When glassy 64SnO2·25ZnO·11GeO2 is calculated with r²SCAN+rVV10 (remark: a learned potential made the glass), the harmonic heat capacity at 100 K is 0.171 kJ/(kg K), the harmonic heat capacity at 150 K is 0.254 kJ/(kg K), the harmonic heat capacity at 200 K is 0.319 kJ/(kg K), the harmonic heat capacity at 250 K is 0.368 kJ/(kg K), the harmonic heat capacity at 300 K is 0.404 kJ/(kg K) and the harmonic heat capacity at 400 K is 0.450 kJ/(kg K). When glassy 86.4ZnO·13.6In2O3 is calculated with r²SCAN+rVV10 (remark: a learned potential made the glass), the harmonic heat capacity at 500 K is 0.510 kJ/(kg K) and the harmonic heat capacity at 600 K is 0.523 kJ/(kg K).